Simulation summary

Br6HgK2Tl2 (C2/m) by r²SCAN+rVV10 -> ΔE_hull 59 meV atom⁻¹, cohesive energy (E_coh) 2.65 eV atom⁻¹, mass per unit volume 4.99 g/cm^3, formation energy per atom including spin-orbit coupling -1.140 eV atom⁻¹
BaMg16Te32Zn15 (I-42m) by DFT (r2SCAN) -> mass per unit volume 4.55 g/cm^3, E_hull (compound itself excluded from the hull) 43 meV atom⁻¹, cohesive energy (E_coh) 2.76 eV atom⁻¹
(10-12)-oriented AgAs2CuSr2 surface (P-6m2), AgAs termination above 2 Sr, from the bulk band edges by DFT (r2SCAN) -> E_vac − E_CBM 2.7 eV
MnS6Ti2 (C2/m) by r²SCAN+rVV10 -> elastic modulus c11 43.2 GPa, elastic modulus c12 19.0 GPa, elastic modulus c13 43.4 GPa, elastic modulus c22 141 GPa, elastic modulus c23 20.3 GPa, elastic modulus c33 65.9 GPa